Calculated properties

formula	symmetry	functional	result
tetragonal LaPd<sub>2</sub>Sb<sub>2</sub>	P4/nmm, no. 129	r2SCAN meta-GGA	unit cell volume (10 atoms) 229.7 Å³
B2 IrLu	Pm-3m, no. 221	DFT-LDA	cell volume 35.32 Å³; number of atoms in the cell 2
cubic double perovskite O<sub>6</sub>Sr<sub>2</sub>WZn	-	r2SCAN meta-GGA	volume of the unit cell 505.0 Å³; number of formula units Z 4
monoclinic C<sub>4</sub>NbTa<sub>3</sub>	C2/m, no. 12	DFT (PBEsol)	volume of the conventional unit cell 175.6 Å³; number of formula units Z 2; volume per atom 10.98 Å³
cubic BiI<sub>6</sub>K<sub>2</sub>Rb	Fm-3m, no. 225	PET-MAD-S 1.6 (machine-learned potential)	unit-cell volume (Z = 4) 2148 Å³
Hg4C4PN7	P1	r2SCAN+rVV10	conventional cell volume (Z = 1) 263.1 Å³
tetragonal CCo<sub>2</sub>RuSc	P4/mmm, no. 123	r2SCAN meta-GGA	unit cell volume 59.23 Å³; number of formula units Z 1
Co2FeAl	Fm-3m	CHGNet 0.3.0 (machine-learned potential)	conventional cell volume (16 atoms) 185.3 Å³